First-principles data

Q: What does hybrid DFT (HSE06) give for CsYCdCl6 (space group P312) (using the CsScCdCl6 cell parameters)?
A: The calculated direct gap Eg,dir is 5.745 eV.

Q: What does r2SCAN+U give for Mn2PaO6 (space group I4/mmm)?
A: The visible transmittance T_vis at a film thickness of 10 nm is 70 %, the spectral extent of optical hyperbolicity is 1.04 eV and the average imaginary part of the interband relative permittivity (800–2500 nm) is 0.88.